First-principles data

TlMn(CO<sub>3</sub>)<sub>2</sub> (P-1) by hybrid DFT (HSE06) → calculated band gap 2.69 eV
Pd<sub>3</sub>Au (Pmm2) by DFT (r2SCAN) → N(E) within ~0.2 eV of E<sub>F</sub> 1.585 states/eV per atom, polarization-averaged intraband plasma energy 4.839 eV, orientationally averaged ρλ figure of merit 7.512 10⁻¹⁶ Ω m², energy per atom referenced to the Pm-3m structure 47.76 meV/atom